Compound & Symmetry & Functional & Field gradient Vzz (Hf) [×10²¹ V/m²] & Field gradient's asymmetry (Hf) & Quadrupole coupling size (Hf) [MHz] & Highest NQR line (Hf) [MHz] & Field gradient Vzz (Al) [×10²¹ V/m²] & Field gradient's asymmetry (Al) \\
\hline
hafnium manganese aluminum germanide (Hf3MnAl3Ge2) & P-62m, hexagonal & r²SCAN & -11.0 & 0.42 & 894 & 188 & -2.89 & 0.10 \\